Calculated properties

According to r2SCAN meta-GGA, TiV2Mo3B4 (space group Amm2) has a resistivity times mean free path along worst axis of 21.8 ×10⁻¹⁶ Ω m².

At the r2SCAN meta-GGA level, orthorhombic intermetallic Mg3Pt2Zn (space group Pnma, no. 62) shows a resistivity times mean free path along worst axis of 21.6 ×10⁻¹⁶ Ω m².

According to r2SCAN meta-GGA, Ca2Ni4Ge3P (space group P-4m2) has a resistivity times mean free path along worst axis of 56.2 ×10⁻¹⁶ Ω m².

At the r2SCAN meta-GGA level, hexagonal intermetallic Ba5In3Ga2Sn (space group P-6m2, no. 187) shows a resistivity times mean free path along worst axis of 102 ×10⁻¹⁶ Ω m².